First-principles data

crystal, symmetry, case, functional, remark, result
HgCs₂I₂F₂, I4/mmm, -, r2SCAN+rVV10, -, distance between the nearest mercury and fluorine atoms 2.55 Å; distance between the nearest mercury and iodine atoms 2.76 Å; distance between the nearest cesium and fluorine atoms 3.12 Å
Zn₈PdNi₃, Pm3̄m, -, MS-PBEl, doubtful, density of states within about 0.4 eV of the Fermi energy 0.394 states/eV per atom
Ta₆O₁₉Te₂, P6₃/m, tellurium antisite on the tantalum site (Te(Ta)), r2SCAN+rVV10 with HSE06 band edges, -, free-to-bound emission linewidth at 300 K (hole capture in charge state -1) 0.63 eV
orpiment (As₂S₃), -, -, "at 0 K, the Pockels tensor", -, maximum clamped Pockels coefficient r^S 0.00 pm/V; constant-strain n³r normalised by the permittivity along the field for the most favourable direction 0.00 pm/V; maximum clamped electro-optic figure of merit n³r 0.00 pm/V